Simulation summary

Within r2SCAN, C40 TaSi2 [P6422] is found to have an average on-site harmonic force constant for tantalum of 294 N/m and an average on-site harmonic force constant for silicon of 169 N/m.

Ba6Lu2W3O18 [R-3m] was studied in r2SCAN, where its average on-site harmonic force constant for barium equals 96 N/m, its average on-site harmonic force constant for lutetium equals 266 N/m, its average on-site harmonic force constant for tungsten equals 644 N/m and its average on-site harmonic force constant for oxygen equals 193 N/m.